compound & space group & method & result \\
\hline
orthorhombic Ga4AgIr & Cmmm, orthorhombic & r²SCAN & energy above hull (E_hull) 97 meV atom⁻¹; atomization energy per atom 3.74 eV/atom; N(EF) 0.24 per eV per atom; Sommerfeld parameter γ from the bare DOS at EF 3.36 mJ/(mol K²); mass per unit volume 9.16 g/cm^3; formation energy with SOC -0.174 eV/atom \\
monoclinic NiSbSe4 & P2/m, monoclinic & r2SCAN+rVV10 & energy above hull (E_hull) 83 meV atom⁻¹; atomization energy per atom 3.30 eV/atom; N(EF) 0.33 per eV per atom; Sommerfeld parameter γ from the bare DOS at EF 4.62 mJ/(mol K²); mass per unit volume 6.01 g/cm^3; formation energy with SOC -0.208 eV/atom \\
tetragonal Pd5GeP & P4/mmm, tetragonal & r²SCAN & energy above hull (E_hull) 58 meV atom⁻¹; atomization energy per atom 4.42 eV/atom; N(EF) 0.41 per eV per atom; Sommerfeld parameter γ from the bare DOS at EF 6.79 mJ/(mol K²); mass per unit volume 10.13 g/cm^3 \\
rhombohedral Mg4Sc & R-3m, rhombohedral & r²SCAN & energy above hull (E_hull) 58 meV atom⁻¹; atomization energy per atom 2.14 eV/atom; N(EF) 0.66 per eV per atom; Sommerfeld parameter γ from the bare DOS at EF 7.75 mJ/(mol K²); mass per unit volume 2.03 g/cm^3 \\
tetragonal NiTa4Si & I422, tetragonal & r²SCAN & energy above hull (E_hull) 0.0 meV atom⁻¹; atomization energy per atom 7.35 eV/atom; N(EF) 0.46 per eV per atom; Sommerfeld parameter γ from the bare DOS at EF 6.48 mJ/(mol K²); mass per unit volume 14.22 g/cm^3; formation energy with SOC -0.503 eV/atom \\
orthorhombic Ga3Au2Sc3 & Cmcm, orthorhombic & r²SCAN & energy above hull (E_hull) 15 meV atom⁻¹; atomization energy per atom 4.19 eV/atom; N(EF) 0.47 per eV per atom; Sommerfeld parameter γ from the bare DOS at EF 8.80 mJ/(mol K²); mass per unit volume 8.15 g/cm^3; formation energy with SOC -0.784 eV/atom \\
tetragonal Al2GaFeBa & P4/mmm, tetragonal & r²SCAN & energy above hull (E_hull) 165 meV atom⁻¹; atomization energy per atom 3.55 eV/atom; N(EF) 0.30 per eV per atom; Sommerfeld parameter γ from the bare DOS at EF 3.55 mJ/(mol K²); mass per unit volume 4.97 g/cm^3 \\
tetragonal Ni4LaAs3 & P4/mmm, tetragonal & r²SCAN & energy above hull (E_hull) 81 meV atom⁻¹; atomization energy per atom 4.50 eV/atom; N(EF) 0.77 per eV per atom; Sommerfeld parameter γ from the bare DOS at EF 14.48 mJ/(mol K²); mass per unit volume 7.79 g/cm^3 \\
orthorhombic NbSr2BaO5 & Immm, orthorhombic & r²SCAN & energy above hull (E_hull) 63 meV atom⁻¹; atomization energy per atom 5.91 eV/atom; N(EF) 0.24 per eV per atom; Sommerfeld parameter γ from the bare DOS at EF 5.13 mJ/(mol K²); mass per unit volume 5.62 g/cm^3 \\
tetragonal MoZrSi & I4/mmm, tetragonal & r²SCAN & energy above hull (E_hull) 86 meV atom⁻¹; atomization energy per atom 6.01 eV/atom; N(EF) 0.47 per eV per atom; Sommerfeld parameter γ from the bare DOS at EF 3.33 mJ/(mol K²); mass per unit volume 6.94 g/cm^3 \\
tetragonal Ir4NiFe3 & I4/mmm, tetragonal & r²SCAN & energy above hull (E_hull) 28 meV atom⁻¹; atomization energy per atom 6.02 eV/atom; N(EF) 0.54 per eV per atom; Sommerfeld parameter γ from the bare DOS at EF 10.24 mJ/(mol K²); mass per unit volume 15.76 g/cm^3; formation energy with SOC -0.132 eV/atom \\
BaGdB12 & P4/mmm & r²SCAN & energy above hull (E_hull) 0.0 meV atom⁻¹; atomization energy per atom 6.24 eV/atom; N(EF) 0.09 per eV per atom; Sommerfeld parameter γ from the bare DOS at EF 2.8 mJ/(mol K²); mass per unit volume 4.83 g/cm^3 \\
tetragonal BiAg2Ca5 & I4/mcm, tetragonal & r²SCAN & energy above hull (E_hull) 25 meV atom⁻¹; atomization energy per atom 2.80 eV/atom; N(EF) 0.50 per eV per atom; Sommerfeld parameter γ from the bare DOS at EF 9.36 mJ/(mol K²); mass per unit volume 4.26 g/cm^3; formation energy with SOC -0.484 eV/atom \\
cubic Mg4CaSr & F-43m, cubic & r²SCAN & energy above hull (E_hull) 7 meV atom⁻¹; atomization energy per atom 1.90 eV/atom; N(EF) 0.71 per eV per atom; Sommerfeld parameter γ from the bare DOS at EF 10.02 mJ/(mol K²); mass per unit volume 2.08 g/cm^3 \\
tetragonal Al2NbTi9 & P4/mmm, tetragonal & r²SCAN & energy above hull (E_hull) 63 meV atom⁻¹; atomization energy per atom 4.78 eV/atom; N(EF) 1.14 per eV per atom; Sommerfeld parameter γ from the bare DOS at EF 32.3 mJ/(mol K²); mass per unit volume 4.73 g/cm^3 \\
cubic Rh4Cu3SrO12 & Im-3, cubic & r2SCAN+U & energy above hull (E_hull) 17 meV atom⁻¹; N(EF) 0.36 per eV per atom; Sommerfeld parameter γ from the bare DOS at EF 17.0 mJ/(mol K²); mass per unit volume 7.05 g/cm^3 \\